Calculated properties

orthorhombic CaY5Zn6 (space group Cmmm) | r2SCAN meta-GGA | energy above the ground-state hull 6 meV per atom | energy of cohesion 2.99 eV/atom | total DOS at the Fermi energy 0.71 per eV per atom | unrenormalised electronic heat capacity coefficient 20.2 mJ/(mol K²) | calculated density 5.31 g cm⁻³
hexagonal Zr5AuBi3 (space group P63/mcm) | r2SCAN meta-GGA | energy above the ground-state hull 0.0 meV per atom | energy of cohesion 4.85 eV/atom | total DOS at the Fermi energy 0.40 per eV per atom | unrenormalised electronic heat capacity coefficient 8.46 mJ/(mol K²) | calculated density 10.43 g cm⁻³ | DFT+SOC formation energy -0.524 eV/atom
orthorhombic Rb2NaZnAs2 (space group Ibam) | r2SCAN+rVV10 | energy above the ground-state hull 76 meV per atom | energy of cohesion 2.25 eV/atom | total DOS at the Fermi energy 0.47 per eV per atom | unrenormalised electronic heat capacity coefficient 6.60 mJ/(mol K²) | calculated density 3.96 g cm⁻³
cubic Ti5Mn24 (space group I-43m) | r2SCAN meta-GGA | energy above the ground-state hull 32 meV per atom | energy of cohesion 3.51 eV/atom | total DOS at the Fermi energy 0.68 per eV per atom | unrenormalised electronic heat capacity coefficient 46.4 mJ/(mol K²) | calculated density 6.27 g cm⁻³
CaRh3Cu2 (space group P6/mmm) | r2SCAN meta-GGA | energy above the ground-state hull 85 meV per atom | energy of cohesion 4.50 eV/atom | total DOS at the Fermi energy 0.59 per eV per atom | unrenormalised electronic heat capacity coefficient 8.34 mJ/(mol K²) | calculated density 8.20 g cm⁻³
tetragonal Sc3Ag2 (space group P4/mmm) | r2SCAN meta-GGA | energy above the ground-state hull 26 meV per atom | energy of cohesion 3.76 eV/atom | total DOS at the Fermi energy 0.77 per eV per atom | unrenormalised electronic heat capacity coefficient 9.10 mJ/(mol K²) | calculated density 5.53 g cm⁻³
cubic WZn6 (space group Fm-3m) | r2SCAN meta-GGA | energy above the ground-state hull 29 meV per atom | energy of cohesion 2.37 eV/atom | total DOS at the Fermi energy 0.37 per eV per atom | unrenormalised electronic heat capacity coefficient 6.09 mJ/(mol K²) | calculated density 8.67 g cm⁻³ | DFT+SOC formation energy 0.037 eV/atom
tetragonal Ca2Cu3AuAs4 (space group P-4m2) | r2SCAN meta-GGA | energy above the ground-state hull 55 meV per atom | energy of cohesion 3.61 eV/atom | total DOS at the Fermi energy 0.32 per eV per atom | unrenormalised electronic heat capacity coefficient 7.5 mJ/(mol K²) | calculated density 6.91 g cm⁻³ | DFT+SOC formation energy -0.541 eV/atom
cubic La3Ti4O12 (space group Im-3) | r2SCAN, harmonic | upper-to-lower edge frequency ratio of the lowest phonon band gap (r2SCAN, 1 if no gap) 1 | zero-point energy EZP from r2SCAN phonons 61.2 meV per atom | phonon entropy at 298 K calculated with r2SCAN 399 J/(mol K)
hexagonal BaNi2Al9 (space group P6/mmm) | r2SCAN meta-GGA | energy above the ground-state hull 0.0 meV per atom | energy of cohesion 4.04 eV/atom | total DOS at the Fermi energy 0.32 per eV per atom | unrenormalised electronic heat capacity coefficient 9.2 mJ/(mol K²) | calculated density 3.86 g cm⁻³; vs observed: density 3.8 g/cm³ (single crystal, measured density)
trigonal Sr2YSe3 (space group P-3m1) | r2SCAN+rVV10 | energy above the ground-state hull 24 meV per atom | energy of cohesion 4.97 eV/atom | total DOS at the Fermi energy 0.25 per eV per atom | unrenormalised electronic heat capacity coefficient 3.48 mJ/(mol K²) | calculated density 5.02 g cm⁻³
tetragonal Ru2RhPt (space group P4mm) | r2SCAN meta-GGA | energy above the ground-state hull 26 meV per atom | energy of cohesion 5.93 eV/atom | total DOS at the Fermi energy 1.07 per eV per atom | unrenormalised electronic heat capacity coefficient 10.04 mJ/(mol K²) | calculated density 14.84 g cm⁻³ | DFT+SOC formation energy -0.003 eV/atom
tetragonal Ba2Au3In4Sn (space group P-4m2) | r2SCAN meta-GGA | energy above the ground-state hull 30 meV per atom | energy of cohesion 3.33 eV/atom | total DOS at the Fermi energy 0.49 per eV per atom | unrenormalised electronic heat capacity coefficient 11.5 mJ/(mol K²) | calculated density 8.85 g cm⁻³ | DFT+SOC formation energy -0.621 eV/atom
tetragonal Hf3Fe2Ni (space group P4/mmm) | r2SCAN meta-GGA | energy above the ground-state hull 64 meV per atom | energy of cohesion 5.74 eV/atom | total DOS at the Fermi energy 0.51 per eV per atom | unrenormalised electronic heat capacity coefficient 7.20 mJ/(mol K²) | calculated density 12.43 g cm⁻³ | DFT+SOC formation energy -0.242 eV/atom
melilite-type Sr2MgGe2O7 | r2SCAN meta-GGA | S_vib at 50 K 24 J/(mol K) | S_vib at 100 K 78 J/(mol K) | S_vib at 200 K 180 J/(mol K) | S_vib at 298 K 263 J/(mol K) | S_vib at 600 K 440 J/(mol K) | S_vib at 1000 K 584 J/(mol K)
half-Heusler TaIrGe | r2SCAN meta-GGA | frequency of the lowest Γ-point optical mode (negative values denote imaginary frequencies) 180.9 cm-1 | linear CTE α_avg (300 K) 5.253 ppm/K | heat-capacity-weighted average of the mode Grüneisen parameters at 300 K 1.572 | isobaric heat capacity at 300 K 71.07 J/(mol K) | third-law entropy at 298.15 K 96.27 J/(mol K)